DFT results

With PET-OMATPES (a learned potential that was trained on r²SCAN), at its own relaxed structure and not DFT's, we obtain for orthorhombic barium dibromide a cell volume (Z = 4) of 414.0 Å³.

Calculations on cubic perovskite caesium calcium chloride with DFT-PBE yield a conventional cell volume (5 atoms) of 163.3 Å³.

Calculations on SnPt2S3Se3 (P3m1) with rev-vdW-DF2 yield a unit cell volume of 191.0 Å³, a number of formula units Z of 1 and a volume per atom of 21.22 Å³.

With PBE0, we obtain for yttrium oxide hydroxide (YO(OH)) (P21/m, monoclinic) a cell volume (Z = 2) of 88.16 Å³.

With DFT-HSE06, we obtain for RaAg2SiS4 (I222) a volume of the conventional unit cell (Z = 2) of 384.4 Å³ and a volume per atom of 24.02 Å³.

With HSEsol, we obtain for MgZnTe2 (P-4m2) a cell volume (4 atoms) of 121.9 Å³.

With DFT-r2SCAN, we obtain for Cs2Ni3S4 (Fmmm) a unit-cell volume (36 atoms) of 883.1 Å³.

Calculations on Br3KLi (R-3c, rhombohedral) with PET-OMat-S (machine-learned potential) yield a cell volume V (hexagonal axes) of 876.0 Å³ and a number of atoms in the cell of 30.

With PET-MAD-S 1.6 (machine-learned potential), we obtain for TiAl (P2/m) a unit cell volume (Z = 3) of 97.46 Å³ and a volume per atom of 16.24 Å³.

Calculations on Ta5Mo11 (P4/mmm) with DFT-r2SCAN yield a unit cell volume (Z = 1) of 260.3 Å³.

Calculations on BO4W (I41/amd, tetragonal) with DFT-r2SCAN yield a unit cell volume of 212.4 Å³ and a number of atoms in the cell of 24.

With DFT-PBEsol, we obtain for fcc metallic silver a unit cell volume of 66.58 Å³ and a number of atoms in the cell of 4.

With mBEEF, we obtain for BiBr2Ca4P (P2/m, monoclinic) a conventional cell volume of 247.7 Å³ and a number of formula units Z of 1.

With DFT-HSE06, we obtain for Ga3GeIr4 (P4/mmm, tetragonal) a unit cell volume (Z = 1) of 111.6 Å³.

With DFT-r2SCAN, we obtain for SiO2 (I-42d) a unit cell volume of 178.8 Å³ and a number of formula units Z of 4.

Calculations on GeSbTe (Imm2, orthorhombic) with r²SCAN+rVV10 yield a conventional cell volume of 342.0 Å³ and a number of atoms in the cell of 12.

Calculations on rock-salt YSb (Fm-3m) with DFT (LDA) yield a volume of the unit cell of 222.6 Å³ and a number of formula units Z of 4.

Calculations on Sc4AsSe4 (C2/m) with DFT (LDA) yield a volume of the unit cell (18 atoms) of 378.5 Å³.

With DFT-r2SCAN, we obtain for magnesium thioaluminate (MgAl2S4) (P-3m1, trigonal) a unit cell volume of 147.6 Å³ and a number of atoms in the cell of 7.

With DFT-PBEsol, we obtain for CsRbSe (P42/mmc) a unit cell volume (6 atoms) of 270.7 Å³.

Calculations on AgPrScZn (P4mm, tetragonal) with DFT-PBEsol yield a unit cell volume (4 atoms) of 83.08 Å³.

With r²SCAN+rVV10, we obtain for Ba2Pt2I (P63/mmc) a unit cell volume (Z = 2) of 331.2 Å³ and a volume per atom of 33.12 Å³.

Calculations on Ge2Mn3 (R-3m, rhombohedral) with DFT-r2SCAN yield a volume of the unit cell (hexagonal axes, 30 atoms) of 452.4 Å³ and a volume per atom of 15.08 Å³.

With r²SCAN+rVV10, we obtain for Br2FK (P4/mmm, tetragonal) a unit cell volume (Z = 1) of 106.0 Å³.

Calculations on Nb2Rh3W (P4/mmm, tetragonal) with DFT-r2SCAN yield a unit-cell volume of 91.66 Å³ and a number of formula units Z of 1.

With r²SCAN+U, we obtain for GdCrO3 (Cmcm) a conventional cell volume of 221.2 Å³, a number of formula units Z of 4 and a volume per atom of 11.06 Å³.

With DFT-PBE, we obtain for BiO3Sc (Cm, monoclinic) a unit cell volume (20 atoms) of 289.4 Å³.

Calculations on MoN4Ti2 (Pnma, orthorhombic) with DFT-r2SCAN yield a unit cell volume of 586.9 Å³ and a number of atoms in the cell of 56.

Calculations on F6HgNi (R-3, rhombohedral) with r²SCAN+rVV10 yield a volume of the conventional unit cell (hexagonal axes) of 291.6 Å³, a number of formula units Z of 3 and a volume per atom of 12.15 Å³.

Calculations on AgCu5 (P4/mmm, tetragonal) with DFT-r2SCAN yield a conventional cell volume (6 atoms) of 74.74 Å³.

With SOGGA, we obtain for B3Mo2 (Cmcm, orthorhombic) a cell volume V of 183.8 Å³, a number of formula units Z of 4 and a volume per atom of 9.191 Å³.

Calculations on zinc monoxide (ZnO) (P4/nmm, tetragonal) with DFT (LDA) yield a unit cell volume of 50.80 Å³, a number of atoms in the cell of 4 and a volume per atom of 12.70 Å³.